Y₂Au₂Sn [P4/mbm]
functional: r2SCAN
Sn 5p PDOS per atom integrated over occupied states: 3.0
centroid of the occupied Sn 5p PDOS (EF = 0): -2.68 eV

Ba2IrPdIn4 [Amm2]
functional: r2SCAN
optical reflectivity R at 450 nm: 48 %
optical reflectivity R at 550 nm: 48 %
optical reflectivity R at 633 nm: 54 %
optical reflectivity R at 650 nm: 54 %

Sr₂AcTaN₄ [Pmn2₁]
functional: r2SCAN
mean Bader atomic volume of strontium: 19.4 Å³
mean Bader atomic volume of actinium: 26.5 Å³
mean Bader atomic volume of tantalum: 13.2 Å³
mean Bader atomic volume of nitrogen: 20.7 Å³

ordered Na₀.₅Li₁.₅O [Pn-3m]
functional: PBEsol+D3(BJ)
average electron effective mass: 0.52 m_e

Bi2InCrO6 [P21/c], (010) surface, ending in O over O and BiO
functional: r2SCAN+U
displacement of surface oxygen atoms away from the middle of the slab: -0.23 Å

Li₂CrV₃O₈ [C2/c]
functional: r2SCAN+U
saturation magnetization: 0.083 T

SbO(AsO₄) [C2/c], conduction-band electrons
functional: r2SCAN+SOC
maximum PF/τ at room temperature: 2.7 ×10¹⁰ W/(m K² s)
maximum PF/τ at 600 K: 7.5 ×10¹⁰ W/(m K² s)
maximum PF/τ at 900 K: 13 ×10¹⁰ W/(m K² s)

IrCu3 [R-3m]
functional: r2SCAN
unscreened plasma energy of the conduction electrons: 6.71 eV
minimum Drude plasma frequency over polarization directions: 5.80 eV
quasi-static Q_LSPR (−ε1/ε2) at 633 nm: 0.60
solar absorptance of an opaque sample: 29 %
fraction of daylight transmitted by a 10-nm-thick film: 22 %
spectral width of the hyperbolic regime: 0.00 eV